Simulation summary

Pt₃MgSi₂ (C2/m, No. 12); r²SCAN; shortest Pt–Si bond length: 2.30 Å; shortest Mg–Pt bond length: 2.87 Å
PdK₂Te₃O₁₂ (R-3m, No. 166); r²SCAN; splitting of the top two valence bands: 0.00 eV
Au (111) deposited on VB (111) (CrB structure); r2SCAN+rVV10; work of separation W_sep: 3.02 J/m^2; metal–substrate work of adhesion Wa (not exceeding 2σ_metal): 2.45 J/m^2; wetting angle: 0 degrees; metal–substrate distance: 1.88 Å
ordered AgGa₀.₅Al₀.₅Se₂ (I-4, No. 82), magnesium incorporated on the gallium sublattice (Mg_Ga), at the defect's most favorable μ limit; r2SCAN+rVV10 with HSE06 band edges; formation energy with the Fermi level at midgap: 0.25 eV
FeCo₃Li₃O₈ (C2/m, No. 12); r2SCAN+U; m*_DOS (electrons): 2.7 mₑ; effective density of states for electrons at T = 300 K: 1.1e+20 cm⁻³; gap to the next-higher conduction band in the same spin channel: 0.21 eV; hole effective mass mh*: 4.4 mₑ; mdh*: 7.9 mₑ; valence band effective density of states Nv at 300 K: 5.5e+20 cm⁻³
SnKRbSe₂S (P-1, No. 2); r2SCAN+rVV10; E_f: -1.1 eV per atom
ordered BaSe₀.₂₅Te₀.₇₅ (Pmmm, No. 47); PBEsol; ε(0): 14
FePd (001) contact on ZnO (11-20); r2SCAN+rVV10 with HSE06 band edges (remark: this method failed a lab check: a barrier's change between two metals on one substrate); Schottky barrier to the conduction band: 0.04 eV; Schottky barrier to the valence band: 2.48 eV